Cd5Bi2 in R-3m; r2SCAN+D4, from the Fermi surface; average plasma frequency ωp: 6.70 eV